Calculated properties

LDA run on face-centered cubic Zn finished: unit cell volume (4 atoms) = 53.87 Å³, volume per atom = 13.47 Å³
PBEsol run on lead titanium tin oxide Pb3Ti2SnO9 in #123 finished: volume of the unit cell (15 atoms) = 188.4 Å³
LDA run on In3GaSbPAs2 in Cm finished: unit cell volume (16 atoms) = 431.0 Å³
HSEsol run on K8Ag8YBi7Cl40 in #2 finished: cell volume = 1963 Å³, number of atoms in the cell = 64
MACE-MPA-0 (machine-learned potential) run on Nb4Rh4SbAs3 in #215 finished: volume of the unit cell = 224.5 Å³, number of formula units Z = 1
PET-MAD-S 1.6 (machine-learned potential) run on CaGeTe2 in #1 finished: volume of the unit cell (Z = 1) = 123.3 Å³
PBEsol run on yttrium copper hafnium nitride YCuHf2N4 in #63 finished: conventional cell volume (32 atoms) = 377.2 Å³
HSE06 run on CsCl-type TlBr in #221 finished: volume of the unit cell = 65.60 Å³, number of formula units Z = 1, volume per atom = 32.80 Å³
PBEsol run on ordered MgGeSe0.5STe1.5 in #8 finished: conventional cell volume (20 atoms) = 511.6 Å³
PBEsol run on platinum antimonide Pt3Sb in #194 finished: cell volume V = 132.2 Å³, number of formula units Z = 2
r²SCAN+rVV10 run on C13H15CuN3O5 in Pc finished: cell volume V = 696.3 Å³, number of formula units Z = 2, volume per atom = 9.410 Å³
PBEsol run on MgCd2SSe2 in #71 finished: unit cell volume = 250.7 Å³, number of formula units Z = 2
r2SCAN run on ruthenium silicide Ru3Si2 in #164 finished: cell volume V (Z = 1) = 69.22 Å³
LDA run on cubic perovskite SrSnO3 finished: volume of the conventional unit cell = 65.34 Å³, number of atoms in the cell = 5
PBE run on copper aluminum gallium sulfide Cu2AlGaS4 in #82 finished: cell volume V = 302.8 Å³, number of formula units Z = 2
r2SCAN run on Hf3Cu4Ga4 intermetallic in #71 finished: cell volume (22 atoms) = 339.2 Å³, volume per atom = 15.42 Å³
r²SCANh run on pyrite-type RuS2 finished: unit cell volume (Z = 4) = 177.1 Å³
HSE06 run on barium copper oxide BaCu2O2 in #141 finished: cell volume (Z = 4) = 333.2 Å³
HSE06 run on mercury tin nitride HgSnN2 in #122 finished: conventional cell volume = 254.6 Å³, number of formula units Z = 4
rev-vdW-DF2 run on thorium telluride ThTe3 in #11 finished: cell volume V = 281.2 Å³, number of atoms in the cell = 8
r2SCAN run on samarium iron boride SmFe4B in #191 finished: cell volume (Z = 2) = 160.9 Å³
rVV10 run on ordered GaTe0.5Se0.5 in #62 finished: unit-cell volume (16 atoms) = 466.7 Å³
CHGNet 0.3.0 (machine-learned potential) run on rhenium molybdenum oxide ReMoO6 in #123 finished: conventional cell volume = 111.9 Å³, number of atoms in the cell = 8, volume per atom = 13.98 Å³
r²SCAN+D3(BJ) run on scandium zinc gallium selenide ScZn3GaSe6 in #160 finished: cell volume (hexagonal axes) = 766.0 Å³, number of formula units Z = 3